Simulation summary

NaSmCoWO6 (space group P21), at 600 K; r²SCAN+U; frequency below which heat is carried in 100 nm grains (50%): 57 cm-1; frequency below which heat is carried in 100 nm grains (90%): 227 cm-1
rhombohedral ordered Mg0.5Hg0.5Se (space group #160), for T = 300 K; r²SCAN+rVV10; frequency below which heat is carried in 100 nm grains (50%): 68 cm-1; frequency below which heat is carried in 100 nm grains (90%): 97 cm-1
rhombohedral N12 Np1 Pa6 (space group #148), for T = 300 K; r2SCAN meta-GGA; frequency below which heat is carried in 100 nm grains (50%): 76 cm-1; frequency below which heat is carried in 100 nm grains (90%): 180 cm-1
CaV2O6 (space group C2/c), at 300 K; r2SCAN meta-GGA; frequency below which heat is carried in 100 nm grains (50%): 117 cm-1; frequency below which heat is carried in 100 nm grains (90%): 735 cm-1
RbZr2(PO4)3 (space group R-3c), at 300 K; r2SCAN meta-GGA; frequency below which heat is carried in 100 nm grains (50%): 116 cm-1
monoclinic Er2 O7 Si2 (space group #12), for T = 600 K; r2SCAN meta-GGA; frequency below which heat is carried in 100 nm grains (50%): 77 cm-1; frequency below which heat is carried in 100 nm grains (90%): 412 cm-1
Hf2N2S (space group P-3m1), at 300 K; r2SCAN meta-GGA; frequency below which heat is carried in 100 nm grains (50%): 114 cm-1; frequency below which heat is carried in 100 nm grains (90%): 242 cm-1
tetragonal Al2 Mg1 N4 Si1 (space group #121), for T = 300 K; r2SCAN meta-GGA; frequency below which heat is carried in 100 nm grains (50%): 231 cm-1; frequency below which heat is carried in 100 nm grains (90%): 424 cm-1
RbV(HPO3)2 (space group Cmc21), at 300 K; r²SCAN+U; frequency below which heat is carried in 100 nm grains (50%): 68 cm-1; frequency below which heat is carried in 100 nm grains (90%): 199 cm-1
trigonal Ce1 Li3 Sb2 (space group #164), for T = 600 K; r2SCAN meta-GGA; frequency below which heat is carried in 100 nm grains (50%): 51 cm-1; frequency below which heat is carried in 100 nm grains (90%): 95 cm-1
rhombohedral Cu1 F6 In1 (space group #148), for T = 300 K; r2SCAN meta-GGA; frequency below which heat is carried in 100 nm grains (50%): 64 cm-1; frequency below which heat is carried in 100 nm grains (90%): 168 cm-1
monoclinic Ge1 O5 Sr1 Ti1 (space group #14), for T = 600 K; r2SCAN meta-GGA; frequency below which heat is carried in 100 nm grains (50%): 93 cm-1; frequency below which heat is carried in 100 nm grains (90%): 463 cm-1
monoclinic In1 La1 S3 (space group #11), for T = 600 K; r²SCAN+rVV10; frequency below which heat is carried in 100 nm grains (50%): 47 cm-1; frequency below which heat is carried in 100 nm grains (90%): 138 cm-1
tetragonal Al1 Bi1 O6 Ru1 (space group #102), for T = 300 K; r2SCAN meta-GGA; frequency below which heat is carried in 100 nm grains (50%): 93 cm-1; frequency below which heat is carried in 100 nm grains (90%): 268 cm-1
orthorhombic Cu2 Ga1 La1 O7 Sr2 (space group #46), for T = 300 K; r2SCAN meta-GGA; frequency below which heat is carried in 100 nm grains (50%): 73 cm-1; frequency below which heat is carried in 100 nm grains (90%): 411 cm-1
orthorhombic LuFeO3, for T = 600 K; r²SCAN+U; frequency below which heat is carried in 100 nm grains (50%): 71 cm-1; frequency below which heat is carried in 100 nm grains (90%): 353 cm-1